Computed values

Ba8Ti3Nb4O24 (P3m1) by DFT-r2SCAN → calculated E<sub>g</sub>^dir 2.50 eV